r2SCAN+U+rVV10 run on monoclinic TiCl3 (titanium trichloride) (C2/c, monoclinic) finished: heat of formation = -1.9 eV/atom; vs experimental value: TiCl3 (phase not stated): formation enthalpy -172.3 kcal/mol (298 K, reduction equilibria)
PBEsol run on rhombohedral GaB4N3P2 (R3m, rhombohedral) finished: heat of formation = -0.4 eV/atom
r2SCAN+U run on rhombohedral Re2CrSr4O12 (R-3m, rhombohedral) finished: heat of formation = -2.7 eV/atom
r2SCAN run on tetragonal AlCoMn (I4mm, tetragonal) finished: heat of formation = -0.4 eV/atom
BLYP+D3 run on orthorhombic ZnMg3O4 (Pmmm, orthorhombic) finished: heat of formation = -2.7 eV/atom
r2SCAN+rVV10 run on BaCaMgBi2 (Cmc21) finished: heat of formation = -1.0 eV/atom
LDA run on MoWB (P4/mbm) finished: heat of formation = -0.3 eV/atom
HSE06 run on BGa3P3Sb (P3m1) (remark: doubtful: it includes the strain energy of another functional's geometry) finished: heat of formation = -0.1 eV/atom
r2SCAN run on rhombohedral MgPb3S2Se2 (R-3m, rhombohedral) finished: heat of formation = -0.9 eV/atom
r2SCAN run on triclinic Nb2TaTi4 (P-1, triclinic) finished: heat of formation = 0.1 eV/atom
r2SCAN run on orthorhombic ZnSn2PbTe4 (Pmm2, orthorhombic) finished: heat of formation = -0.3 eV/atom
r2SCAN run on Ba2PdAg (Fm-3m) finished: heat of formation = -0.4 eV/atom
PBEsol run on orthorhombic MoI2 (molybdenum diiodide) (Cmce, orthorhombic) finished: heat of formation = -0.4 eV/atom; vs experimental value: formation enthalpy -105 kJ/mol
r2SCAN+U run on cubic VMg6O8 (Fm-3m, cubic) finished: heat of formation = -2.9 eV/atom
r2SCAN+rVV10 run on rhombohedral Ca2AgTlCl6 (R3, rhombohedral) finished: heat of formation = -2.0 eV/atom
HSE06 run on orthorhombic VSnF5 (Immm, orthorhombic), ferromagnetic configuration (remark: doubtful: it includes the strain energy of another functional's geometry) finished: heat of formation = -2.9 eV/atom